Simulation summary

Crystal, Symmetry, System, Method, Calculated energy band gap [eV], expt.
Mo2W2Se7S, Cm, -1% uniaxial strain along [001], HSE06+D3(BJ), 1.4, -
Cd2SnS3, P-3m1, -, HSE06 hybrid DFT, 0.7, -
CsVO3, Pbcm, on the r2SCAN structure, GLLB-SC, 5.0, "optical gap = 3.37 eV (powder, indirect, Tauc plot)"
Cu3SbTe3S, R3m, -, HSE06 hybrid DFT, 0.0, -
InCl3, R-3, at 3 GPa, HSE06+D3(BJ), 5.1, -
CuCd2InS4, I-42m, -, DD-r²SCANH with spin-orbit coupling, 1.6, -
NaEuW2O8, I-4, -, r2SCAN meta-GGA, 0.6, -
Ni2B3, P63/mmc, -, HSE06 hybrid DFT, 0.0, -
RbMgSn, C2/m, -, r2SCAN meta-GGA, 0.3, -
C10H10N4OS, P-1, -, HSE06 hybrid DFT, 3.1, -
VN2F4, P2/m, -, HSE06 hybrid DFT, 4.0, -
InAl2Cl8, C2/m, -, HSE06 hybrid DFT, 1.2, -